{"formula": "KCaYF6", "sg": "P-6", "xc": "DFT-r2SCAN", "unit-cell volume (Z = 1) [Å³]": 118.4}